DFT results

When trigonal Ag2 Se2 Sr1 [P$\bar{3}$m1] is calculated with Boltzmann equation in r2SCAN+rVV10, the mean width of the phonons, as a share of their frequency, at 300 K by the Boltzmann equation in r2SCAN is 11.00 %. When cubic Cu1 Ir1 Rh1 Ta1 [F$\bar{4}$3m] is calculated with r²SCAN, the energy of formation is -0.5 eV per atom. When trigonal Bi1 Ge1 O6 Sb1 [P312] (at T = 300 K) is calculated with r²SCAN, the lattice thermal conductivity (a) is 7.0 W/(m K), the lattice thermal conductivity (b) is 7.0 W/(m K) and the lattice thermal conductivity (c) is 4.9 W/(m K). When hexagonal Pt2 S6 Si1 Ti1 [P6$_{3}$/mmc] is calculated with r2SCAN+rVV10 (remark: the magnetic order is undecided), the net moment is 0.0 μB per atom. We ran PET-OMat-S (machine-learned potential) on tetragonal Lu2 Se1 Si1 [P4/mmm] and found that its lowest optical phonon at the zone centre (negative if imaginary) is 62.28 cm⁻¹. When the V$_{Cu}$ defect in hexagonal Cu1 S7 Sn1 Tb3 [P6$_{3}$] is calculated with DD-RSH-CAM (remark: 4f levels left out), the transition level above valence band (+1/-1) is 0.81 eV and the transition level below conduction band (+1/-1) is 2.15 eV. When rhombohedral Cs1 Lu1 O12 Pr2 Re2 [R$\bar{3}$] is calculated with r2SCAN0 (remark: without LO-TO splitting), the top optical phonon is 964 cm⁻¹. We ran r²SCAN on monoclinic C2 N1 V8 [C2/m] and found that its energy of formation is -0.6 eV per atom. We ran r2SCAN+rVV10 on CaH$_{2}$ (001) (Pnma) deposited on C (110) (Fd$\bar{3}$m) and found that its shortest distance across is 1.10 Å. We ran r²SCAN on monoclinic Ag1 Au3 In1 [P2$_{1}$/m] and found that its permittivity at 633 nm (ε1) is -18 and its permittivity at 633 nm (ε2) is 9.3. When triclinic C$_{28}$H$_{22}$Cl$_{2}$N$_{2}$ [P$\bar{1}$] is calculated with r2SCAN+rVV10, the electron density of states mass is 3.7 m_e, the effective density of conduction states at 300 K is 1.8e+20 per cm³, the distance to the next conduction band is 0.48 eV, the hole mass is 6.3 m_e, the hole density of states mass is 4.5 m_e and the effective density of valence states at 300 K is 2.4e+20 per cm³. When CsAsTe2 [R3m] is calculated with PET-MAD-S 1.6+D3(BJ) (machine-learned potential), the lowest optical phonon at the zone centre (negative if imaginary) is 46.07 cm⁻¹. We ran r2SCAN with HSE06 band edges on Si vacancy in BaSrMgSi2O7 [P21] (site 2a at 0.44 0.47 0.6, in the growth that favours it most) and found that its formation energy with Fermi level at valence band top (charge -3) is 16.16 eV and its formation energy with Fermi level at valence band top (charge -4) is 20.74 eV. When cubic C2 Cl1 Co1 Na3 O6 [Fd$\bar{3}$] is calculated with r2SCAN+U, the highest phonon frequency is 1546 cm-1, the mean phonon frequency is 457 cm-1, the Debye temperature of the mean phonon frequency is 877 K, the widest phonon gap is 348 cm-1, the zero point energy is 85.1 meV/atom and the isochoric specific heat at 298 K is 0.808 J/(g K). We ran r2SCAN+D3(BJ)-ATM on monoclinic Al2 As4 Ba2 Sr1 [C2/m] and found that its energy of formation is -1.2 eV per atom. We ran HSE06 on electrons in NdIrSi3 [I4mm] and found that its Seebeck coefficient at 600 K (doping 1e+18 per cm³) is 7 μV/K, its Seebeck coefficient at 600 K (doping 1e+19 per cm³) is 7 μV/K, its Seebeck coefficient at 600 K (doping 1e+20 per cm³) is 7 μV/K and its Seebeck coefficient at 600 K (doping 1e+21 per cm³) is 6 μV/K. We ran r²SCAN on monoclinic Ag2 Ba2 Ca1 Cu1 F14 [C2/c] and found that its volume is 14 Å³ per atom. When monoclinic Hf3 O12 Pb4 Ti1 [Pc] is calculated with MPB, on r2SCAN with the gap of HSE06, the least pitch of two waveguides at 532 nm is 659 nm. We ran r2SCAN+rVV10 on melt-quenched amorphous silicon phosphorus strontium oxide (P/(Si+P+Sr) = 0.21, Sr/(Si+P+Sr) = 0.1) (remark: a learned potential made the glass; the cells have voids) and found that its harmonic heat capacity (100 K) is 0.262 J/(g K), its harmonic heat capacity (150 K) is 0.397 J/(g K), its harmonic heat capacity (200 K) is 0.509 J/(g K), its harmonic heat capacity (250 K) is 0.602 J/(g K), its harmonic heat capacity (300 K) is 0.681 J/(g K) and its harmonic heat capacity (400 K) is 0.802 J/(g K). When cubic Co3 Ni1 [Pm$\bar{3}$m] (at a pressure of 1.5 GPa) is calculated with r2SCAN+SOC, the net moment is 1.6 μB per atom. We ran PBEsol on orthorhombic Al1 As3 In5 Sb3 [Amm2] and found that its lattice constant a is 17.26 Å, its lattice constant b is 5.716 Å, its lattice constant c is 5.933 Å, its density is 6.760 g/cm³ and its mean distance to the nearest neighbour is 2.790 Å. We ran r2SCAN+U+rVV10 on Cs2CrBr2Cl4 [Fmmm] and found that its plasma frequency is 0.90 eV, its rms Fermi velocity is 1.20 ×10⁵ m/s, its resistivity times mean free path is 81.7 ×10⁻¹⁶ Ω m², its lowest plasma frequency is 0.55 eV, its highest plasma frequency is 1.23 eV and its resistivity times mean free path along best axis is 48.3 ×10⁻¹⁶ Ω m². We ran HSE06 + spin-orbit coupling on monoclinic P1 Sb1 Sr2 Zn1 [P2$_{1}$/m] and found that its undoped conductivity over relaxation time (best conducting, 600 K) is 0.0013 ×10¹⁸ per Ω m s, its undoped conductivity over relaxation time (best conducting, 900 K) is 0.051 ×10¹⁸ per Ω m s, its undoped conductivity over relaxation time (second, 600 K) is 0.00033 ×10¹⁸ per Ω m s, its undoped conductivity over relaxation time (second, 900 K) is 0.013 ×10¹⁸ per Ω m s, its undoped conductivity over relaxation time (third, 600 K) is 0.00029 ×10¹⁸ per Ω m s and its undoped conductivity over relaxation time (third, 900 K) is 0.011 ×10¹⁸ per Ω m s. When AlB$_{2}$ (10$\bar{1}$2) (P6/mmm) deposited on GeO$_{2}$ (110) (P4$_{2}$/mnm) is calculated with r2SCAN+rVV10 (remark: this method failed a lab check: work of separation), the work of separation is 1.97 J/m².